Holes in Be2MgSe3 [Cc] was studied in HSE06+SOC, where its Seebeck coefficient at 900 K and a carrier concentration of 1e+18 cm⁻³ equals 687 uV/K, its Seebeck coefficient at 900 K and a carrier concentration of 1e+19 cm⁻³ equals 489 uV/K, its Seebeck coefficient at 900 K and a carrier concentration of 1e+20 cm⁻³ equals 296 uV/K and its Seebeck coefficient at 900 K and a carrier concentration of 1e+21 cm⁻³ equals 129 uV/K. Within HSE06+SOC, electrons in Cu2GeHgS3Se [Cm] is found to have a Seebeck coefficient at 900 K and a carrier concentration of 1e+18 cm⁻³ of -389 uV/K, a Seebeck coefficient at 900 K and a carrier concentration of 1e+19 cm⁻³ of -208 uV/K and a Seebeck coefficient at 900 K and a carrier concentration of 1e+20 cm⁻³ of -99 uV/K. Within r²SCAN+SOC, electrons in Sr3CaS4 [Cmmm] is found to have a Seebeck coefficient at 900 K and a carrier concentration of 1e+18 cm⁻³ of -643 uV/K, a Seebeck coefficient at 900 K and a carrier concentration of 1e+19 cm⁻³ of -445 uV/K, a Seebeck coefficient at 900 K and a carrier concentration of 1e+20 cm⁻³ of -252 uV/K and a Seebeck coefficient at 900 K and a carrier concentration of 1e+21 cm⁻³ of -95 uV/K. Holes in La2N7P3 [C2/c] was studied in r²SCAN+SOC, where its Seebeck coefficient at 900 K and a carrier concentration of 1e+18 cm⁻³ equals 803 uV/K, its Seebeck coefficient at 900 K and a carrier concentration of 1e+19 cm⁻³ equals 604 uV/K, its Seebeck coefficient at 900 K and a carrier concentration of 1e+20 cm⁻³ equals 406 uV/K and its Seebeck coefficient at 900 K and a carrier concentration of 1e+21 cm⁻³ equals 207 uV/K. Electrons in double perovskite MgMoO6Sr2 [I4/m] was studied in HSE06+SOC, where its Seebeck coefficient at 900 K and a carrier concentration of 1e+18 cm⁻³ equals -786 uV/K, its Seebeck coefficient at 900 K and a carrier concentration of 1e+19 cm⁻³ equals -588 uV/K, its Seebeck coefficient at 900 K and a carrier concentration of 1e+20 cm⁻³ equals -390 uV/K and its Seebeck coefficient at 900 K and a carrier concentration of 1e+21 cm⁻³ equals -200 uV/K. Holes in AgBiTe2 [R-3m] was studied in HSE06+SOC, where its Seebeck coefficient at 900 K and a carrier concentration of 1e+18 cm⁻³ equals 25 uV/K, its Seebeck coefficient at 900 K and a carrier concentration of 1e+19 cm⁻³ equals 44 uV/K, its Seebeck coefficient at 900 K and a carrier concentration of 1e+20 cm⁻³ equals 174 uV/K and its Seebeck coefficient at 900 K and a carrier concentration of 1e+21 cm⁻³ equals 131 uV/K. Electrons in ordered Ga0.25Al0.75Sb [P-43m] was studied in HSE06+SOC, where its Seebeck coefficient at 900 K and a carrier concentration of 1e+18 cm⁻³ equals -420 uV/K, its Seebeck coefficient at 900 K and a carrier concentration of 1e+19 cm⁻³ equals -243 uV/K and its Seebeck coefficient at 900 K and a carrier concentration of 1e+20 cm⁻³ equals -135 uV/K. Holes in As4Be2GeSi [I-4] was studied in r²SCAN+SOC (remark: The undoped crystal's own electrons and holes change the coefficient by 10 μV/K or more up to 10¹⁸ per cm³ at 900 K, and the second set's often at heavier doping and lower temperature too. Those values hang on the gap, and on giving electrons and holes the same relaxation time. r2SCAN usually makes a gap too narrow. HSE06 gives these bands a gap of 1.15 eV), where its Seebeck coefficient at 900 K and a carrier concentration of 1e+18 cm⁻³ equals 513 uV/K, its Seebeck coefficient at 900 K and a carrier concentration of 1e+19 cm⁻³ equals 430 uV/K, its Seebeck coefficient at 900 K and a carrier concentration of 1e+20 cm⁻³ equals 245 uV/K and its Seebeck coefficient at 900 K and a carrier concentration of 1e+21 cm⁻³ equals 102 uV/K. Within r²SCAN+SOC, holes in AgAsO3 [R-3] (remark: The undoped crystal's own electrons and holes change the coefficient by 10 μV/K or more up to 10¹⁹ per cm³ at 900 K, and the second set's often at heavier doping and lower temperature too. Those values hang on the gap, and on giving electrons and holes the same relaxation time. r2SCAN usually makes a gap too narrow. HSE06 gives these bands a gap of 2.17 eV) is found to have a Seebeck coefficient at 900 K and a carrier concentration of 1e+18 cm⁻³ of 77 uV/K, a Seebeck coefficient at 900 K and a carrier concentration of 1e+19 cm⁻³ of 617 uV/K, a Seebeck coefficient at 900 K and a carrier concentration of 1e+20 cm⁻³ of 438 uV/K and a Seebeck coefficient at 900 K and a carrier concentration of 1e+21 cm⁻³ of 240 uV/K. Holes in kieserite (MgSO4·H2O) was studied in HSE06+SOC (remark: The holes are so heavy that they may hop rather than move in bands, which the calculation assumes), where its Seebeck coefficient at 900 K and a carrier concentration of 1e+18 cm⁻³ equals 862 uV/K, its Seebeck coefficient at 900 K and a carrier concentration of 1e+19 cm⁻³ equals 664 uV/K, its Seebeck coefficient at 900 K and a carrier concentration of 1e+20 cm⁻³ equals 466 uV/K and its Seebeck coefficient at 900 K and a carrier concentration of 1e+21 cm⁻³ equals 270 uV/K. Within r²SCAN+SOC, electrons in C16H8Cl2Cu2N4O2 [P-1] (remark: The undoped crystal's own electrons and holes change the coefficient by 10 μV/K or more up to 10¹⁹ per cm³ at 300 K, up to 10²⁰ at 600 K and up to 10²¹ at 900 K, and the second set's often at heavier doping and lower temperature too. Those values, of which some even have their sign reversed, hang on the gap, and on giving electrons and holes the same relaxation time. r2SCAN usually makes a gap too narrow. HSE06 gives these bands a gap of 0.80 eV; The electrons are so heavy that they may hop rather than move in bands, which the calculation assumes) is found to have a Seebeck coefficient at 900 K and a carrier concentration of 1e+18 cm⁻³ of 142 uV/K, a Seebeck coefficient at 900 K and a carrier concentration of 1e+19 cm⁻³ of 140 uV/K, a Seebeck coefficient at 900 K and a carrier concentration of 1e+20 cm⁻³ of 119 uV/K and a Seebeck coefficient at 900 K and a carrier concentration of 1e+21 cm⁻³ of -22 uV/K. Holes in Sr2Ca2Bi2Se [I4/mmm] was studied in r²SCAN+SOC (remark: The undoped crystal's own electrons and holes change the coefficient by 10 μV/K or more up to 10¹⁸ per cm³ at 900 K, and the second set's often at heavier doping and lower temperature too. Those values hang on the gap, and on giving electrons and holes the same relaxation time. r2SCAN usually makes a gap too narrow. HSE06 gives these bands a gap of 0.48 eV), where its Seebeck coefficient at 900 K and a carrier concentration of 1e+18 cm⁻³ equals 213 uV/K, its Seebeck coefficient at 900 K and a carrier concentration of 1e+19 cm⁻³ equals 335 uV/K, its Seebeck coefficient at 900 K and a carrier concentration of 1e+20 cm⁻³ equals 176 uV/K and its Seebeck coefficient at 900 K and a carrier concentration of 1e+21 cm⁻³ equals 49 uV/K. Within r²SCAN+SOC, holes in Bi2Se2S [R3m] (remark: The undoped crystal's own electrons and holes change the coefficient by 10 μV/K or more up to 10¹⁸ per cm³ at 300 K, up to 10¹⁹ at 600 K and up to 10²⁰ at 900 K, and the second set's often at heavier doping and lower temperature too. Those values, of which some even have their sign reversed, hang on the gap, and on giving electrons and holes the same relaxation time. r2SCAN usually makes a gap too narrow. HSE06 gives these bands a gap of 0.38 eV) is found to have a Seebeck coefficient at 900 K and a carrier concentration of 1e+18 cm⁻³ of -55 uV/K, a Seebeck coefficient at 900 K and a carrier concentration of 1e+20 cm⁻³ of 300 uV/K and a Seebeck coefficient at 900 K and a carrier concentration of 1e+21 cm⁻³ of 168 uV/K. Within HSE06+SOC, holes in Ca2O4Pt [Pbam] is found to have a Seebeck coefficient at 900 K and a carrier concentration of 1e+18 cm⁻³ of 781 uV/K, a Seebeck coefficient at 900 K and a carrier concentration of 1e+19 cm⁻³ of 583 uV/K, a Seebeck coefficient at 900 K and a carrier concentration of 1e+20 cm⁻³ of 385 uV/K and a Seebeck coefficient at 900 K and a carrier concentration of 1e+21 cm⁻³ of 190 uV/K. Within HSE06+SOC, holes in BaO6WZr [P-31c] is found to have a Seebeck coefficient at 900 K and a carrier concentration of 1e+18 cm⁻³ of 737 uV/K, a Seebeck coefficient at 900 K and a carrier concentration of 1e+19 cm⁻³ of 539 uV/K, a Seebeck coefficient at 900 K and a carrier concentration of 1e+20 cm⁻³ of 344 uV/K and a Seebeck coefficient at 900 K and a carrier concentration of 1e+21 cm⁻³ of 170 uV/K. Within HSE06+SOC, holes in ordered GaSb0.5P0.5 [I-42d] is found to have a Seebeck coefficient at 900 K and a carrier concentration of 1e+18 cm⁻³ of 615 uV/K, a Seebeck coefficient at 900 K and a carrier concentration of 1e+19 cm⁻³ of 418 uV/K, a Seebeck coefficient at 900 K and a carrier concentration of 1e+20 cm⁻³ of 236 uV/K and a Seebeck coefficient at 900 K and a carrier concentration of 1e+21 cm⁻³ of 102 uV/K. Within HSE06+SOC, holes in Si2Se [Cmcm] is found to have a Seebeck coefficient at 900 K and a carrier concentration of 1e+18 cm⁻³ of 36 uV/K, a Seebeck coefficient at 900 K and a carrier concentration of 1e+19 cm⁻³ of 289 uV/K and a Seebeck coefficient at 900 K and a carrier concentration of 1e+20 cm⁻³ of 170 uV/K. Holes in AsAuSr2 [Fm-3m] was studied in HSE06+SOC, where its Seebeck coefficient at 900 K and a carrier concentration of 1e+18 cm⁻³ equals 112 uV/K, its Seebeck coefficient at 900 K and a carrier concentration of 1e+19 cm⁻³ equals 409 uV/K, its Seebeck coefficient at 900 K and a carrier concentration of 1e+20 cm⁻³ equals 254 uV/K and its Seebeck coefficient at 900 K and a carrier concentration of 1e+21 cm⁻³ equals 119 uV/K. Electrons in GeSe [R-3m] was studied in r²SCAN+SOC (remark: The undoped crystal's own electrons and holes change the coefficient by 10 μV/K or more up to 10¹⁹ per cm³ at 300 K, up to 10²⁰ at 600 K and up to 10²⁰ at 900 K, and the second set's often at heavier doping and lower temperature too. Those values hang on the gap, and on giving electrons and holes the same relaxation time. r2SCAN usually makes a gap too narrow. HSE06 gives these bands a gap of 0.19 eV), where its Seebeck coefficient at 900 K and a carrier concentration of 1e+18 cm⁻³ equals -83 uV/K, its Seebeck coefficient at 900 K and a carrier concentration of 1e+19 cm⁻³ equals -93 uV/K, its Seebeck coefficient at 900 K and a carrier concentration of 1e+20 cm⁻³ equals -161 uV/K and its Seebeck coefficient at 900 K and a carrier concentration of 1e+21 cm⁻³ equals -110 uV/K. Within r²SCAN+SOC, electrons in Ag2O5S2Sc2Sr3 [I4/mmm] is found to have a Seebeck coefficient at 900 K and a carrier concentration of 1e+18 cm⁻³ of -560 uV/K, a Seebeck coefficient at 900 K and a carrier concentration of 1e+19 cm⁻³ of -362 uV/K and a Seebeck coefficient at 900 K and a carrier concentration of 1e+20 cm⁻³ of -174 uV/K. Holes in BaCdS2 [Pnma] was studied in r²SCAN+SOC, where its Seebeck coefficient at 900 K and a carrier concentration of 1e+18 cm⁻³ equals 727 uV/K, its Seebeck coefficient at 900 K and a carrier concentration of 1e+19 cm⁻³ equals 528 uV/K, its Seebeck coefficient at 900 K and a carrier concentration of 1e+20 cm⁻³ equals 330 uV/K and its Seebeck coefficient at 900 K and a carrier concentration of 1e+21 cm⁻³ equals 135 uV/K. Within r²SCAN+SOC, holes in RbSbS2 [P-1] is found to have a Seebeck coefficient at 900 K and a carrier concentration of 1e+18 cm⁻³ of 809 uV/K, a Seebeck coefficient at 900 K and a carrier concentration of 1e+19 cm⁻³ of 611 uV/K, a Seebeck coefficient at 900 K and a carrier concentration of 1e+20 cm⁻³ of 413 uV/K and a Seebeck coefficient at 900 K and a carrier concentration of 1e+21 cm⁻³ of 217 uV/K. Within HSE06+SOC, holes in AgO8S2Sc [C2/m] is found to have a Seebeck coefficient at 900 K and a carrier concentration of 1e+18 cm⁻³ of 792 uV/K, a Seebeck coefficient at 900 K and a carrier concentration of 1e+19 cm⁻³ of 594 uV/K, a Seebeck coefficient at 900 K and a carrier concentration of 1e+20 cm⁻³ of 395 uV/K and a Seebeck coefficient at 900 K and a carrier concentration of 1e+21 cm⁻³ of 192 uV/K. Within r²SCAN+SOC, electrons in Cd2MgO3 [Cmc21] is found to have a Seebeck coefficient at 900 K and a carrier concentration of 1e+18 cm⁻³ of -456 uV/K, a Seebeck coefficient at 900 K and a carrier concentration of 1e+19 cm⁻³ of -264 uV/K and a Seebeck coefficient at 900 K and a carrier concentration of 1e+20 cm⁻³ of -104 uV/K. Holes in Nb3TeCl7 [P-3m1] was studied in r²SCAN+SOC (remark: The undoped crystal's own electrons and holes change the coefficient by 10 μV/K or more up to 10¹⁸ per cm³ at 600 K and up to 10²⁰ at 900 K, and the second set's often at heavier doping and lower temperature too. Those values, of which some even have their sign reversed, hang on the gap, and on giving electrons and holes the same relaxation time. r2SCAN usually makes a gap too narrow. HSE06 gives these bands a gap of 1.57 eV; The holes are so heavy that they may hop rather than move in bands, which the calculation assumes), where its Seebeck coefficient at 900 K and a carrier concentration of 1e+18 cm⁻³ equals -129 uV/K, its Seebeck coefficient at 900 K and a carrier concentration of 1e+20 cm⁻³ equals 360 uV/K and its Seebeck coefficient at 900 K and a carrier concentration of 1e+21 cm⁻³ equals 175 uV/K. Holes in ordered Hg0.5Zn0.5Se [Pmn21] was studied in HSE06+SOC, where its Seebeck coefficient at 900 K and a carrier concentration of 1e+18 cm⁻³ equals 519 uV/K, its Seebeck coefficient at 900 K and a carrier concentration of 1e+19 cm⁻³ equals 403 uV/K, its Seebeck coefficient at 900 K and a carrier concentration of 1e+20 cm⁻³ equals 221 uV/K and its Seebeck coefficient at 900 K and a carrier concentration of 1e+21 cm⁻³ equals 93 uV/K. Within HSE06+SOC, electrons in Ba2Ge5N8 [Pmn21] is found to have a Seebeck coefficient at 900 K and a carrier concentration of 1e+18 cm⁻³ of -484 uV/K, a Seebeck coefficient at 900 K and a carrier concentration of 1e+19 cm⁻³ of -289 uV/K and a Seebeck coefficient at 900 K and a carrier concentration of 1e+20 cm⁻³ of -124 uV/K. Electrons in Ba(PF6)F [P-1] was studied in HSE06+SOC, where its Seebeck coefficient at 900 K and a carrier concentration of 1e+18 cm⁻³ equals -571 uV/K, its Seebeck coefficient at 900 K and a carrier concentration of 1e+19 cm⁻³ equals -374 uV/K and its Seebeck coefficient at 900 K and a carrier concentration of 1e+20 cm⁻³ equals -186 uV/K. Within HSE06+SOC, holes in F6NaSb [Fm-3m] (remark: The holes are so heavy that they may hop rather than move in bands, which the calculation assumes) is found to have a Seebeck coefficient at 900 K and a carrier concentration of 1e+18 cm⁻³ of 904 uV/K, a Seebeck coefficient at 900 K and a carrier concentration of 1e+19 cm⁻³ of 705 uV/K, a Seebeck coefficient at 900 K and a carrier concentration of 1e+20 cm⁻³ of 507 uV/K and a Seebeck coefficient at 900 K and a carrier concentration of 1e+21 cm⁻³ of 308 uV/K. Holes in LiNbO6Sr3 [R-3c] was studied in HSE06+SOC, where its Seebeck coefficient at 900 K and a carrier concentration of 1e+18 cm⁻³ equals 841 uV/K, its Seebeck coefficient at 900 K and a carrier concentration of 1e+19 cm⁻³ equals 643 uV/K, its Seebeck coefficient at 900 K and a carrier concentration of 1e+20 cm⁻³ equals 444 uV/K and its Seebeck coefficient at 900 K and a carrier concentration of 1e+21 cm⁻³ equals 248 uV/K. Holes in Ba2N4TiZr [P4mm] was studied in r²SCAN+SOC (remark: The undoped crystal's own electrons and holes change the coefficient by 10 μV/K or more up to 10¹⁸ per cm³ at 900 K, and the second set's often at heavier doping and lower temperature too. Those values hang on the gap, and on giving electrons and holes the same relaxation time. r2SCAN usually makes a gap too narrow. HSE06 gives these bands a gap of 1.86 eV), where its Seebeck coefficient at 900 K and a carrier concentration of 1e+18 cm⁻³ equals 695 uV/K, its Seebeck coefficient at 900 K and a carrier concentration of 1e+19 cm⁻³ equals 561 uV/K, its Seebeck coefficient at 900 K and a carrier concentration of 1e+20 cm⁻³ equals 367 uV/K and its Seebeck coefficient at 900 K and a carrier concentration of 1e+21 cm⁻³ equals 189 uV/K. Within r²SCAN+U+SOC, holes in Rb2NiF6 [Fm-3m] (remark: The holes are so heavy that they may hop rather than move in bands, which the calculation assumes) is found to have a Seebeck coefficient at 900 K and a carrier concentration of 1e+18 cm⁻³ of 964 uV/K, a Seebeck coefficient at 900 K and a carrier concentration of 1e+19 cm⁻³ of 766 uV/K, a Seebeck coefficient at 900 K and a carrier concentration of 1e+20 cm⁻³ of 567 uV/K and a Seebeck coefficient at 900 K and a carrier concentration of 1e+21 cm⁻³ of 369 uV/K.